[BLYP] antiperovskite Fe3PdN: volume of the unit cell = 60.46 Å³, number of formula units Z = 1
[DFT (r2SCAN)] La5Ni6Al11 (Cmmm): cell volume = 820.2 Å³, number of atoms in the cell = 44